crystal & symmetry & functional & remark & result \\
\hline
WNi3Cu2 & P21/m & r2SCAN meta-GGA & - & magnetic moment per formula unit 0.00 μB \\
trigonal Cu$_{2}$CdHfO$_{4}$ & P$\bar{3}$m1, trigonal & DFT (PBEsol) & - & M$_{tot}$ 0.01 μB per formula unit \\
rhombohedral Mn$_{2}$CrSnS$_{6}$ & R3, rhombohedral & r2SCAN meta-GGA & another spin order may be lower & magnetic moment 11.98 μB per formula unit \\
tetragonal Co$_{2}$Pd & I4/mmm, tetragonal & DFT (PBE) & - & net moment 3.72 μB/formula unit \\
tetragonal TiCuSi & I4/mmm, tetragonal & r2SCAN meta-GGA & - & magnetic moment 0.00 μB per formula unit \\
orthorhombic BaSi & Cmcm, orthorhombic & r2SCAN+rVV10 & - & total magnetic moment 0.00 μB per formula unit \\
tetragonal TaAs & I4$_{1}$md, tetragonal & r2SCAN meta-GGA & - & net magnetic moment 0.00 μB/formula unit \\
cubic CeIr$_{5}$ & F$\bar{4}$3m, cubic & r2SCAN meta-GGA & - & net moment 0.00 μB/formula unit \\
Y3InAs2Te2 & R-3m & r2SCAN meta-GGA & - & net magnetic moment 0.00 μB/formula unit \\
rhombohedral Eu$_{2}$PBr & R$\bar{3}$m, rhombohedral & MS-PBEl & - & magnetic moment 14.00 μB per formula unit \\
monoclinic CuRuCo$_{4}$Ni$_{4}$ & P2/m, monoclinic & HSEsol & another spin order may be lower & M$_{tot}$ 11.57 μB per formula unit \\
monoclinic Cr$_{2}$NbO$_{6}$ & P2$_{1}$/c, monoclinic & r2SCAN+U & the magnetic order is undecided & total magnetic moment 5.00 μB per formula unit \\
EuCa & P4/mmm & DFT (PBEsol) & not the ground state & total spin moment 7.55 μB per formula unit \\
rhombohedral La$_{4}$PdCu$_{2}$Si$_{3}$HCl & R3m, rhombohedral & r2SCAN meta-GGA & the magnetic order is undecided & total magnetic moment per formula unit 0.78 μB \\
orthorhombic IrAsTe & Pca2$_{1}$, orthorhombic & r2SCAN+rVV10 & - & net magnetic moment 0.00 μB/formula unit \\
orthorhombic La$_{2}$PtH$_{4}$O$_{2}$ & Cmce, orthorhombic & r2SCAN meta-GGA & - & M$_{tot}$ 0.00 μB per formula unit \\
tetragonal Sr$_{4}$Ca$_{11}$VO$_{16}$ & I4/mmm, tetragonal & r2SCAN0 & the magnetic order is undecided & total spin moment 3.00 μB/formula unit \\
tetragonal LiPd$_{2}$FeO$_{4}$ & P4/nmm, tetragonal & r2SCAN meta-GGA & - & total magnetic moment 0.00 μB per formula unit \\
LaCrCl2F4 & I4/mmm & HSE06 hybrid DFT & another spin order may be lower & total spin moment 3.00 μB/formula unit \\
monoclinic RbAgCoCl$_{4}$ & P2$_{1}$/m, monoclinic & r2SCAN+U+rVV10 & - & total spin moment 0.00 μB/formula unit \\
trigonal Pt$_{2}$Ag & P$\bar{3}$m1, trigonal & r2SCAN meta-GGA & - & magnetic moment 0.00 μB per formula unit \\
trigonal KMgRhF$_{6}$ & P312, trigonal & rev-vdW-DF2 & - & magnetic moment 0.00 μB/formula unit \\
tetragonal CsLiZnS$_{2}$ & I$\bar{4}$m2, tetragonal & r2SCAN+rVV10 & - & net magnetic moment 0.00 μB/formula unit \\
rhombohedral Sr$_{2}$Mn$_{3}$O$_{8}$ & R$\bar{3}$m, rhombohedral & r2SCAN meta-GGA & the magnetic order is undecided & total magnetic moment 0.00 μB per formula unit \\
monoclinic CeWO$_{3}$N & Cc, monoclinic & r2SCAN+rVV10 & the magnetic order is undecided & magnetic moment 1.00 μB per formula unit \\
trigonal Cs$_{3}$Sc$_{3}$Te$_{2}$Se$_{4}$ & P$\bar{3}$m1, trigonal & r2SCAN+rVV10 & - & net magnetic moment 0.00 μB per formula unit \\
hexagonal CoNiCu$_{2}$ & P$\bar{6}$m2, hexagonal & DFT (PBEsol) & - & net magnetic moment 1.77 μB per formula unit \\
orthorhombic VTaO$_{4}$ & Pnc2, orthorhombic & PBEsol+U & - & total magnetic moment per formula unit 2.00 μB \\
tetragonal Tl$_{4}$SnTe$_{3}$ & I4/mcm, tetragonal & r2SCAN+rVV10 & - & magnetic moment 0.00 μB/formula unit \\
tetragonal K$_{2}$FeGeTe$_{4}$ & I$\bar{4}$2m, tetragonal & DFT (PBEsol) & - & total magnetic moment 4.0 μB/formula unit \\
LiSrBi & Pnma & r2SCAN+rVV10 & - & total magnetic moment per formula unit 0.00 μB \\
orthorhombic LiZn$_{2}$GaS$_{4}$ & Pmn2$_{1}$, orthorhombic & r2SCAN+rVV10 & - & magnetic moment 0.00 μB per formula unit \\